## Cs2H3AsSeO8 [P-1]
r2SCAN meta-GGA results
electrons per atom (filled shells, As 4p): 1.3
band centre from the valence band top (filled shells, As 4p): -4.39 eV
electrons per atom (filled shells, Se 4p): 1.4
band centre from the valence band top (filled shells, Se 4p): -4.81 eV
electrons per atom (filled shells, O 2p): 5.0
band centre from the valence band top (filled shells, O 2p): -1.99 eV

## orthorhombic La₃AsSe₆ [Cmc2₁]
r2SCAN+rVV10 results
electrons per atom (filled shells, La 5d): 1.8
electrons per atom (filled shells, La 4f): 0.2
band centre from the valence band top (filled shells, La 4f): -1.23 eV
electrons per atom (filled shells, As 4s): 1.9
band centre from the valence band top (filled shells, As 4s): -10.49 eV
electrons per atom (filled shells, As 4p): 2.7

## triclinic C₁₅H₁₄InNOS [P1̄]
r2SCAN+rVV10 results
electrons per atom (filled shells, In 5p): 1.0
band centre from the valence band top (filled shells, In 5p): -3.45 eV
electrons per atom (filled shells, C 2p): 2.9
band centre from the valence band top (filled shells, C 2p): -4.93 eV
electrons per atom (filled shells, O 2p): 4.7
band centre from the valence band top (filled shells, O 2p): -4.05 eV

## tetragonal CrMn₂FeN [P4/mmm]
r2SCAN meta-GGA results
electrons per atom (filled shells, Cr 3d): 4.8
band centre from the Fermi level (filled shells, Cr 3d): -2.64 eV
electrons per atom (filled shells, Mn 3d): 5.6
band centre from the Fermi level (filled shells, Mn 3d): -2.68 eV
electrons per atom (filled shells, Fe 3d): 6.7
band centre from the Fermi level (filled shells, Fe 3d): -2.55 eV

## orthorhombic LiCa₂PaS₅ [Cmc2₁]
r2SCAN+rVV10 results
electrons per atom (filled shells, Pa 6d): 2.7
electrons per atom (filled shells, Pa 5f): 1.7
band centre from the valence band top (filled shells, Pa 5f): -1.12 eV
electrons per atom (filled shells, S 3p): 4.9
band centre from the valence band top (filled shells, S 3p): -1.53 eV

## orthorhombic NaCdVO₄ [Cmcm]
r2SCAN meta-GGA results
electrons per atom (filled shells, Cd 4d): 9.9
band centre from the valence band top (filled shells, Cd 4d): -6.18 eV
electrons per atom (filled shells, V 3d): 3.0
band centre from the valence band top (filled shells, V 3d): -3.07 eV
electrons per atom (filled shells, O 2p): 5.0
band centre from the valence band top (filled shells, O 2p): -2.11 eV

## trigonal Zr₃GaCN [P3̄m1]
r2SCAN meta-GGA results
electrons per atom (filled shells, Zr 4d): 2.7
band centre from the Fermi level (filled shells, Zr 4d): -2.97 eV
electrons per atom (filled shells, Ga 4s): 1.2
band centre from the Fermi level (filled shells, Ga 4s): -5.91 eV
electrons per atom (filled shells, Ga 4p): 2.2
band centre from the Fermi level (filled shells, Ga 4p): -2.07 eV

## monoclinic LaSiF₇ [P2₁/c]
r2SCAN meta-GGA results
electrons per atom (filled shells, F 2p): 5.6
band centre from the valence band top (filled shells, F 2p): -1.68 eV

## tetragonal SrGeAs₂ [I4̄2d]
r2SCAN+rVV10 results
electrons per atom (filled shells, Ge 4s): 1.3
band centre from the valence band top (filled shells, Ge 4s): -10.25 eV
electrons per atom (filled shells, Ge 4p): 2.5
electrons per atom (filled shells, As 4s): 1.7
band centre from the valence band top (filled shells, As 4s): -11.07 eV
electrons per atom (filled shells, As 4p): 4.0

## tetragonal Mn₂Co₅GeB₂ [P4/mbm]
r2SCAN meta-GGA results
electrons per atom (filled shells, Ge 4p): 3.0
band centre from the Fermi level (filled shells, Ge 4p): -4.63 eV
electrons per atom (filled shells, B 2p): 2.7
band centre from the Fermi level (filled shells, B 2p): -4.56 eV

## Rb2BaBi2O7 [I4/mmm]
r2SCAN meta-GGA results
electrons per atom (filled shells, Bi 6p): 1.1
band centre from the Fermi level (filled shells, Bi 6p): -3.67 eV
electrons per atom (filled shells, O 2p): 5.1
band centre from the Fermi level (filled shells, O 2p): -1.42 eV

## orthorhombic RbMn₂Ti₂O₇ [Imm2]
r2SCAN+U results
electrons per atom (filled shells, Rb 4p): 6.0
band centre from the Fermi level (filled shells, Rb 4p): -10.72 eV
electrons per atom (filled shells, Mn 3d): 5.0
band centre from the Fermi level (filled shells, Mn 3d): -4.33 eV
electrons per atom (filled shells, Ti 3d): 2.0
band centre from the Fermi level (filled shells, Ti 3d): -5.05 eV

## KLaGa2I6 [R3]
r2SCAN+rVV10 results
electrons per atom (filled shells, K 3p): 6.0
band centre from the valence band top (filled shells, K 3p): -14.04 eV
electrons per atom (filled shells, La 5d): 1.7
electrons per atom (filled shells, La 4f): 0.2
band centre from the valence band top (filled shells, La 4f): -1.98 eV
electrons per atom (filled shells, Ga 4s): 1.9

## orthorhombic La₂Ni₂Al [Cmmm]
r2SCAN meta-GGA results
electrons per atom (filled shells, Al 3p): 2.0
band centre from the Fermi level (filled shells, Al 3p): -1.74 eV

## Au3Sn2Sb [C2/c]
r2SCAN meta-GGA results
electrons per atom (filled shells, Au 5d): 9.6
band centre from the Fermi level (filled shells, Au 5d): -4.93 eV
electrons per atom (filled shells, Sn 5s): 1.7
band centre from the Fermi level (filled shells, Sn 5s): -7.02 eV
electrons per atom (filled shells, Sn 5p): 2.6
band centre from the Fermi level (filled shells, Sn 5p): -3.37 eV

## monoclinic KMnHP₃O₁₀ [C2/c]
r2SCAN+U results
electrons per atom (filled shells, P 3p): 1.1
band centre from the valence band top (filled shells, P 3p): -6.35 eV
electrons per atom (filled shells, O 2p): 5.0
band centre from the valence band top (filled shells, O 2p): -3.83 eV